First-principles data

scheelite-type BaMoO4, iron interstitial
functional: the study of a defect (r2SCAN, against HSE06's band edges)
interstitial E_f at EF = Eg/2 (elemental chemical potential): 1.07 eV